Computed values

crystal; symmetry; case; functional; remark; result
La8Cu2Au; C2/m; -; r2SCAN; -; volume 30.5 Å³ per atom
Ta2GaSb3; P-4m2; -; r2SCAN; -; "permittivity at 633 nm (ε1) 17; permittivity at 633 nm (ε2) 17"
CsTlIrF6; P312; -; r2SCAN shifted to the HSE06 gap; -; "calculated onset above band gap 0.00 eV; onset of direct absorption at 10 per μm 1.96 eV; direct absorption at 589 nm 1.1 per μm; efficiency of an ideal solar cell 0.5 μm thick by direct absorption 10.5 %"
Pd2InGa; P4/mmm; (110) surface, 4.3 Å film; r2SCAN; -; surface energy 0.95 J/m²
Ge3Sb2SeTe5; R3m; -; HSE06; -; density of states within about 0.4 eV of the Fermi level 0.230 states/eV per atom
Ga4Al2N3As3; P-4m2; -; WC; doubtful: it includes the strain energy of another functional's geometry; energy of formation -0.27 eV per atom
LiTi2VN4; R-3m; -; r2SCAN; -; bulk modulus 188 GPa
Ta5Mn4Rh(110) surface; P4/mmm; 8.5 Å thick; r2SCAN+rVV10; -; calculated band gap 0.00 eV
K2LiGaF6; Fm-3m; Mg replacing Li (MgLi); HSE06; -; "transition level above valence band (+1/-1) 7.63 eV; transition level below conduction band (+1/-1) 1.40 eV"
K2SrUTe4; P2/m; -; r2SCAN+rVV10 shifted to the HSE06 gap; -; "refractive index at long wavelengths 2.32; electronic permittivity 5.39; refractive index at 589 nm 2.59; birefringence at long wavelengths 0.184; birefringence at 589 nm 0.374; onset of direct absorption at 1 per μm 2.03 eV"
Cu6Zn3Sn3Se4S8; Cm; -; r2SCAN; -; "lattice thermal conductivity along a at 300 K by the Boltzmann equation in r2SCAN 7.68 W/(m K); lattice thermal conductivity along b at 300 K by the Boltzmann equation in r2SCAN 6.74 W/(m K); lattice thermal conductivity along c at 300 K by the Boltzmann equation in r2SCAN 6.04 W/(m K); free path beyond which half of the heat is carried at 300 K by the Boltzmann equation in r2SCAN 232.8 nm; mean lattice thermal conductivity with one isotope of each element at 300 K by the Boltzmann equation in r2SCAN 6.86 W/(m K); share of the heat-carrying phonons' scattering that is by four-phonon collisions at 300 K by the Boltzmann equation in r2SCAN 16.6 %"
BaNi2(AsO4)2; R-3; -; r2SCAN+U+rVV10; -; energy of formation -1.84 eV per atom
Ru3Al2Sn; P4/mmm; -; r2SCAN; metallic, and in good metals electrons carry most of the heat; "bulk over shear modulus 1.93; longitudinal sound speed 6.28 km/s; transverse sound speed 3.48 km/s; mean sound speed 3.87 km/s; Debye temperature 475 K; minimum lattice thermal conductivity 1.3 W/(m K)"
C20H20CoN6O10; P-1; -; r2SCAN+rVV10; -; magnetisation 0.066 T
Ti3VRu4; Pmmm; -; r2SCAN; -; "plasma frequency 3.43 eV; rms Fermi velocity 4.31 ×10⁵ m/s; resistivity times mean free path 22.8 ×10⁻¹⁶ Ω m²; lowest plasma frequency 3.17 eV; highest plasma frequency 3.87 eV; resistivity times mean free path along best axis 15.8 ×10⁻¹⁶ Ω m²"
ZnMo2O7; P21; -; r2SCAN; signs depend on the cell's orientation; "ions' part of the Pockels coefficient (r22) -9.78 pm/V; ions' part of the Pockels coefficient (r52) 2.57 pm/V; ions' part of the Pockels coefficient (r12) -2.17 pm/V; ions' part of the Pockels coefficient (r61) -1.41 pm/V; ions' part of the Pockels coefficient (r32) -1.25 pm/V; ions' part of the Pockels coefficient (r43) -1.18 pm/V"